Task: estimate the PBEsol+DMFT at 600 K with a fixed double counting result for MnP-type vanadium monoarsenide (double counting: fixed, bands: pbesol, kelvin: 600).
Answer: magnetic ions' share of the states at the poorer edge of the gap by DMFT, taken as 0 if there is no gap or a wide band sets it 0.00 %

Q: What does r2SCAN+DMFT at 600 K give for BaMoO3 (R-3m) (double counting: following, bands: r2scan, kelvin: 600)?
A: The magnetic ions' share of the states at the poorer edge of the gap by DMFT, taken as 0 if there is no gap or a wide band sets it is 0.00 %.

Q: What does PBEsol+DMFT at 600 K with a fixed double counting give for Cu2CoSn (Fm-3m) (double counting: fixed, kelvin: 600)?
A: The magnetic ions' share of the states at the poorer edge of the gap by DMFT, taken as 0 if there is no gap or a wide band sets it is 0.00 % and the mean lasting moment of the Co atoms by DMFT is 1.20 μB.

Task: estimate the r2SCAN+DMFT at 600 K with a fixed double counting result for Mg5ZnTi4V2N12 (C2/m) (double counting: fixed, bands: r2scan, kelvin: 600).
Answer: magnetic ions' share of the states at the poorer edge of the gap by DMFT, taken as 0 if there is no gap or a wide band sets it 0.00 %